{"formula": "Ni0.625Mg0.375MoO4", "sg": "P2/c", "case": "random substitutional alloy", "xc": "r2SCAN+U", "enthalpic interaction parameter [eV per shared site]": 0.021, "ρ [g cm⁻³]": 5.31, "deviation from Vegard's law, (V − V_Vegard)/V_Vegard [%]": -0.1}